First-principles data

* SbAsSe$_3$ in Pnma, Se$_\text{i}$: HSE06 hybrid DFT transition level above valence band (+2/0) 0.61 eV, transition level below conduction band (+2/0) 0.33 eV
* tr6-CaSi$_2$: r2SCAN meta-GGA bulk modulus 67 GPa
* FeTaO$_4$ in I-4m2, -2.4% biaxial strain in the (001) plane: PBEsol+U largest spin moment on one atom 4.189 μB; vs lab value: unstrained FeTaO4 (P42/mnm): ordered moment = 2.96 μB (for Fe, 77 K)
* HoNiGa$_2$ in Cmcm: r2SCAN meta-GGA width of hyperbolic range 0.00 eV, mean interband ε2 from 800 to 2500 nm 26
* film of Pnma GeSe(001) on R-3m KLaO$_2$(10-14): r2SCAN+rVV10 work of separation 0.68 J/m², shortest distance across 1.85 Å, interface dipole 2.57 eV
* Ti2SSe2Te in P3m1, on the lattice of Hf2SSe2Te: rVV10 lowest optical phonon at the zone centre (negative if imaginary) -44.76 cm⁻¹
* SrAg6F8 in R-3, -1.5% uniaxial strain along [1-100]: r2SCAN meta-GGA (remark: doubtful: the cell may not be fully relaxed) lowest optical phonon at the zone centre (negative if imaginary) 28.06 cm⁻¹, mean electronic relative permittivity 3.395
* V3AlB4 in Pmmm: r2SCAN meta-GGA colour CIELAB (L*) 77, colour CIELAB (a*) -3, colour CIELAB (b*) 3, colour CIELAB (C*) 4
* Ba3Rh4In4 in I-43m: r2SCAN meta-GGA (remark: metallic, and in good metals electrons carry most of the heat) bulk over shear modulus 2.65, longitudinal sound speed 3.76 km/s, transverse sound speed 1.89 km/s, mean sound speed 2.12 km/s, Debye temperature 213 K, minimum lattice thermal conductivity 0.48 W/(m K)
* Rb$_2$NaFeO$_4$ in C2: HSE06 hybrid DFT calculated least direct gap 2.25 eV
* Cd3Zn2S3Te2 in I-4m2, (100) surface, 8.4 Å film: N12 surface ionization energy 4.98 eV
* RbGeCl$_3$ in R-3: r2SCAN meta-GGA formation energy -1.45 eV/atom
* Ru2Co2Ni in P2/m, -3% biaxial strain in the (001) plane: r2SCAN meta-GGA lattice constant a 4.381 Å, lattice constant b 2.527 Å, lattice constant c 10.60 Å, density 10.82 g/cm³, mean distance to the nearest neighbour 2.485 Å, shortest distance from Co to its first shell of neighbours 2.443 Å
* ordered inverse spinel Zn$_2$SnO$_4$ in P4$_1$22, O$_\text{i}$, in the growth that favours it most: r2SCAN with HSE06 band edges (remark: further charges may be stable) formation energy with Fermi level in mid gap 3.22 eV
* Cu$_3$PSe$_2$S$_2$ in Pmn2$_1$: r2SCAN meta-GGA nearest neighbours (P–S) 2.12 Å, nearest neighbours (P–Se) 2.24 Å, nearest neighbours (Cu–S) 2.25 Å
* Al2GeS in I-42d: DD-r2SCANH with spin-orbit coupling calculated band gap 1.97 eV
* Ca$_2$CuAlO$_5$ in Ima2: r2SCAN meta-GGA rms displacement along one axis at 0 K (Ca) 0.047 Å, rms displacement along one axis at 0 K (Cu) 0.036 Å, rms displacement along one axis at 0 K (Al) 0.043 Å, rms displacement along one axis at 0 K (O) 0.057 Å
* Pb$_4$SnSTe$_4$ in I4/mmm: EV93 mean electron effective mass 0.29 m_e
* film of Fm-3m BaS(100) on P4/nmm BiOF(001): r2SCAN+rVV10 work of separation 0.51 J/m², shortest distance across 2.61 Å, interface dipole -0.17 eV
* MoMn$_4$Ru in F-43m: r2SCAN meta-GGA quadrupole coupling size (Mn) 7.61 MHz, highest NQR line (Mn) 2.03 MHz, field gradient Vzz (Ru) -2.43 ×10²¹ V/m², field gradient's asymmetry (Ru) 0.86, quadrupole coupling size (Ru) 27.1 MHz, highest NQR line (Ru) 7.33 MHz
* IrNi$_2$ in I4/mmm, Pt$_\text{Ni}$, 1 in 18: optB86b-vdW (remark: doubtful: it includes the strain energy of another functional's geometry) substitution energy 0.00 eV
* Ac6BiO12 in R-3: r2SCAN meta-GGA calculated whole band gap of the insulating spin 2.33 eV
* film of Im-3m Cr(110) on R-3m RbTbSe$_2$(10-14): r2SCAN+rVV10 (remark: this method failed a lab check: work of separation) work of separation 1.34 J/m²
* rock-salt LiI: r2SCAN0 formation energy -1.45 eV/atom; vs lab value: formation enthalpy = -64.6 kcal/mol (NaCl type, 298 K)